* Al<sub>4</sub>SiO<sub>8</sub> (C2/m), aluminum-on-silicon antisite defect (Al<sub>Si</sub>): r²SCAN with HSE06 band edges (remark: further charges may be stable) unpaired electrons (charge 0) 1, unpaired electrons (charge -1) 0.00
* lithium ditungstate (Li<sub>2</sub>W<sub>2</sub>O<sub>7</sub>) (P-1), magnesium-for-lithium substitution (Mg<sub>Li</sub>), Wyck. 2i, x/a = 0.14, y/b = 0.5, z/c = 0.77: r²SCAN with HSE06 band edges (remark: further charges may be stable) unpaired electrons (charge +1) 0.00, unpaired electrons (charge 0) 1
* Rb3PaS8 (I-42m): r²SCAN+rVV10 density 3.54 g/cm³
* RbScCr<sub>2</sub>O<sub>8</sub> (C2/m), holes: HSE06 + spin-orbit coupling highest power factor over relaxation time (300 K) 9.1 ×10¹⁰ W/(m K² s), highest power factor over relaxation time (600 K) 16 ×10¹⁰ W/(m K² s), highest power factor over relaxation time (900 K) 19 ×10¹⁰ W/(m K² s)
* HfZr3As4 (P3m1): r2SCAN elastic constant (C11) 187 GPa, elastic constant (C12) 88.6 GPa, elastic constant (C13) 96.9 GPa, elastic constant (C33) 219 GPa, elastic constant (C44) 116 GPa, elastic constant (C14) 0.0 GPa
* Ba3MgNb2O9 (P-3m1), Ba vacancy, site 2d at 1/3 2/3 0.33, in the growth that favours it most: r²SCAN with HSE06 band edges formation energy with Fermi level at valence band top (charge +2) 2.70 eV, formation energy with Fermi level at valence band top (charge +1) 3.06 eV, formation energy with Fermi level at valence band top (charge -1) 4.31 eV, formation energy with Fermi level at valence band top (charge -2) 5.06 eV
* Cu<sub>2</sub>TiS<sub>2</sub>Te (Imm2): r2SCAN formation energy -0.7 eV/atom
* C10H10CdCl2N2S2 (C2/c): r²SCAN+rVV10 electrons per atom (filled shells, C 2p) 2.7, band centre from the valence band top (filled shells, C 2p) -5.36 eV, electrons per atom (filled shells, S 3p) 4.5, band centre from the valence band top (filled shells, S 3p) -1.81 eV, electrons per atom (filled shells, Cl 3p) 5.7, band centre from the valence band top (filled shells, Cl 3p) -1.75 eV